Computed values

Crystal & Symmetry & Theory & Result \\
\hline
Ga$_2$SiS$_5$ & P$\bar{1}$, #2 & r²SCAN+rVV10 & unit cell volume 419.8 Å³; number of atoms in the cell 16 \\
Ru & Fm-3m & DFT-PBE & unit cell volume 55.55 Å³; number of atoms in the cell 4 \\
Hf2MoTiN2 & Amm2 & OFR2 & unit cell volume (12 atoms) 162.6 Å³ \\
platinum digermanide (PtGe$_2$) & Pnnm, #58 & DFT-PBE & unit cell volume 109.4 Å³; number of atoms in the cell 6 \\
ScTiB$_4$ & P6/mmm, #191 & rev-vdW-DF2 & unit cell volume (6 atoms) 55.12 Å³ \\
ScB4 & P4/mbm & DFT (LDA) & unit cell volume 180.2 Å³; number of atoms in the cell 20; volume per atom 9.010 Å³ \\
MgCu$_7$O$_8$ & Pm, #6 & DFT-PBE & unit cell volume (16 atoms) 190.5 Å³ \\
BaAcPdAg & Amm2, #38 & DFT-r2SCAN & unit cell volume 253.9 Å³; number of formula units Z 2 \\